First-principles data

Tb2CoGe2 (C2/m) / r²SCAN / E_above_hull: 26 meV per atom / density of states at the Fermi level: 0.47 per eV per atom / bare Sommerfeld coefficient: 5.60 mJ/(mol K²) / theoretical density: 8.69 g cm⁻³ / M$_{tot}$ (excl. 4f): 0.00 μB per formula unit
RhIn2 (I4/mcm) / PBEsol+DMFT / coefficient of the T-linear term in the electronic heat capacity: 3.702 mJ/(mol K²)
RuAg2F8 (C2/m, no. 12) / r²SCAN / 50 K vibrational entropy: 58 J/(mol K) / 100 K vibrational entropy: 132 J/(mol K) / 200 K vibrational entropy: 253 J/(mol K) / 298 K vibrational entropy: 342 J/(mol K) / 600 K vibrational entropy: 517 J/(mol K) / 1000 K vibrational entropy: 653 J/(mol K)
Sc$_{6}$MgSn (P4/mmm) / r²SCAN / E_above_hull: 34 meV per atom / cohesion energy: 3.87 eV atom⁻¹ / density of states at the Fermi level: 0.75 per eV per atom / bare Sommerfeld coefficient: 14.08 mJ/(mol K²) / theoretical density: 3.63 g cm⁻³ / formation energy with SOC: -0.231 eV atom⁻¹